crystal & space group & functional & result \\
\hline
cubic Cr4 Ga1 Ni1 Se8 & F$\bar{4}$3m & r²SCAN & rms displacement along one axis at 298 K (Ni) 0.094 Å; rms displacement along one axis at 298 K (Ga) 0.086 Å; rms displacement along one axis at 298 K (Cr) 0.082 Å; rms displacement along one axis at 298 K (Se) 0.083 Å \\
trigonal Al1 Fe1 O6 Te1 & P$\bar{3}$1c & r2SCAN+U & rms displacement along one axis at 298 K (Fe) 0.063 Å; rms displacement along one axis at 298 K (Al) 0.060 Å; rms displacement along one axis at 298 K (Te) 0.049 Å; rms displacement along one axis at 298 K (O) 0.065 Å \\
tetragonal O6 Sr1 Ta2 & P4/mmm & r²SCAN & rms displacement along one axis at 298 K (Sr) 0.078 Å; rms displacement along one axis at 298 K (Ta) 0.058 Å; rms displacement along one axis at 298 K (O) 0.091 Å \\
cubic Mg1 Pd2 Sn1 & Fm$\bar{3}$m & r²SCAN & rms displacement along one axis at 298 K (Mg) 0.097 Å; rms displacement along one axis at 298 K (Pd) 0.112 Å; rms displacement along one axis at 298 K (Sn) 0.087 Å \\
BaV3O8 & P21/m & r2SCAN+U & rms displacement along one axis at 298 K (Ba) 0.116 Å; rms displacement along one axis at 298 K (V) 0.078 Å; rms displacement along one axis at 298 K (O) 0.123 Å \\
marcasite-type FeP$_2$ & - & r²SCAN & rms displacement along one axis at 298 K (Fe) 0.047 Å; rms displacement along one axis at 298 K (P) 0.056 Å \\
hexagonal S8 Ta5 & P6$_3$/mmc & r²SCAN & rms displacement along one axis at 298 K (Ta) 0.059 Å; rms displacement along one axis at 298 K (S) 0.068 Å \\
tetragonal Cu1 Eu1 F1 S1 & P4/nmm & r²SCAN & rms displacement along one axis at 298 K (Eu) 0.087 Å; rms displacement along one axis at 298 K (Cu) 0.137 Å; rms displacement along one axis at 298 K (S) 0.094 Å; rms displacement along one axis at 298 K (F) 0.097 Å \\
rhombohedral Al1 Fe1 In2 O6 & R3 & r2SCAN+U & rms displacement along one axis at 298 K (Fe) 0.063 Å; rms displacement along one axis at 298 K (In) 0.062 Å; rms displacement along one axis at 298 K (Al) 0.062 Å; rms displacement along one axis at 298 K (O) 0.070 Å \\
hexagonal Mo1 S1 Se3 W1 & P$\bar{6}$m2 & r2SCAN+rVV10 & rms displacement along one axis at 298 K (W) 0.064 Å; rms displacement along one axis at 298 K (Mo) 0.065 Å; rms displacement along one axis at 298 K (Se) 0.072 Å; rms displacement along one axis at 298 K (S) 0.073 Å \\
cubic Au1 S1 Ta5 & F$\bar{4}$3m & r²SCAN & rms displacement along one axis at 298 K (Ta) 0.062 Å; rms displacement along one axis at 298 K (Au) 0.066 Å; rms displacement along one axis at 298 K (S) 0.075 Å \\
half-Heusler NbRuSb & F-43m & r²SCAN & rms displacement along one axis at 298 K (Nb) 0.060 Å; rms displacement along one axis at 298 K (Ru) 0.059 Å; rms displacement along one axis at 298 K (Sb) 0.063 Å \\